Simulation summary

| Crystal | Theory | Fröhlich-model mass m* of valence-band holes [mₑ] | Fröhlich effective mass for electrons [mₑ] |
|---|---|---|---|
| wurtzite GaN | r²SCAN | 1.3 | 0.19 |
| hafnon (HfSiO₄) | r²SCAN | 2.8 | 3.6 |